Co₂ZrHf [Fm3̄m] / r²SCAN / shear modulus: 75.8 GPa / Young's modulus: 193 GPa / Poisson ratio: 0.27 / density: 9.92 g/cm³ / hydrostatic bulk modulus: 142 GPa / universal anisotropy index: 0.01
Cd₇MgO₈ [P3m1], native magnesium interstitial (Mgᵢ), in the growth that favours it most / r²SCAN with HSE06 band edges (remark: further charges may be stable) / formation energy with Fermi level at valence band top (charge +2): -2.35 eV / formation energy with Fermi level at valence band top (charge +1): -0.96 eV / formation energy with Fermi level at valence band top (charge 0): 0.47 eV
La2Rh2Ir3B4 [Fmmm] / r²SCAN / plasma frequency: 2.80 eV / rms Fermi velocity: 3.63 ×10⁵ m/s / resistivity times mean free path: 24.7 ×10⁻¹⁶ Ω m² / lowest plasma frequency: 1.78 eV / highest plasma frequency: 3.90 eV / resistivity times mean free path along best axis: 13.7 ×10⁻¹⁶ Ω m²
Mo4STe7 [P3m1], -2% uniaxial strain along [0001] / rVV10 / lowest optical phonon at the zone centre (negative if imaginary): 17.21 cm⁻¹
ZnNi₄Sc [F4̄3m] / SevenNet-l3i5 (machine-learned potential) / lowest optical phonon at the zone centre (negative if imaginary): 80.01 cm⁻¹
YAg6In6 [Immm] / r²SCAN / nearest neighbours (Ag–Ag): 2.84 Å / nearest neighbours (Ag–In): 2.87 Å / nearest neighbours (In–In): 2.95 Å / nearest neighbours (Y–In): 3.31 Å
Na5Tl2O5 [C2/m] / r²SCAN / nearest neighbours (Tl–O): 2.15 Å / nearest neighbours (Na–O): 2.31 Å
Ba₃Si₆O₉N₄ [P3], hole carriers / r²SCAN+SOC (remark: The holes are so heavy that they may hop rather than move in bands, which the calculation assumes) / Seebeck coefficient at 600 K (doping 1e+18 per cm³): 784 μV/K / Seebeck coefficient at 600 K (doping 1e+19 per cm³): 585 μV/K / Seebeck coefficient at 600 K (doping 1e+20 per cm³): 386 μV/K / Seebeck coefficient at 600 K (doping 1e+21 per cm³): 183 μV/K
Ga₁₂PtSc₄ [Im3̄m] / r²SCAN / states at the Fermi level per eV per atom of its element (Sc 3d): 0.33 / states at the Fermi level per eV per atom of its element (Pt 5d): 0.066 / states at the Fermi level per eV per atom of its element (Ga 4s): 0.037 / states at the Fermi level per eV per atom of its element (Ga 4p): 0.11
Cu₄PdLa [F4̄3m] / r²SCAN / plasma frequency: 4.19 eV / rms Fermi velocity: 4.01 ×10⁵ m/s / resistivity times mean free path: 12.5 ×10⁻¹⁶ Ω m²
CoLi₂SiO₄ [Pna2₁], at 600 K / r²SCAN+U / median free path (heat carriers): 31 nm / median speed (heat carriers): 3.5 km/s / median lifetime (heat carriers): 8.0 ps
Ti₇B₁₀N₂ [P6̄m2] / r²SCAN / net moment: 0.00 μB per atom